Simulation summary

Task: estimate the rev-vdW-DF2 result for GaAl₂BN₄ in Pmm2, no. 25.
Answer: cell volume V 109.8 Å³ and number of atoms in the cell 8

Q: What does r2SCAN give for Pr4Mn2As5 in P-3m1?
A: The cell volume V is 278.7 Å³ and the number of atoms in the cell is 11.

Task: estimate the PBEsol result for Sc₃GaP₄ in Pm, no. 6.
Answer: cell volume V 172.2 Å³, number of atoms in the cell 8 and volume per atom 21.53 Å³

Q: What does HSE06 give for SrMg₂P₂O₈ in R3m, no. 160?
A: The cell volume V (hexagonal axes) is 436.0 Å³ and the number of atoms in the cell is 39.

Q: What does r²SCAN+U give for Ar₂FeScF₆ in Fm-3m, no. 225?
A: The cell volume V (Z = 4) is 534.8 Å³.

Task: estimate the r²SCAN+rVV10 result for ordered V₇Se₁.₅S₁₆.₅ in P1, no. 1.
Answer: cell volume V (50 atoms) 999.5 Å³ and volume per atom 19.99 Å³

Task: estimate the r2SCAN result for ZrPt₄Ga₆ in P-6m2, no. 187.
Answer: cell volume V 180.9 Å³, number of formula units Z 1 and volume per atom 16.45 Å³

Q: What does r2SCAN give for Mn3Mo in Immm (remark: doubtful)?
A: The cell volume V is 115.0 Å³, the number of formula units Z is 2 and the volume per atom is 14.37 Å³.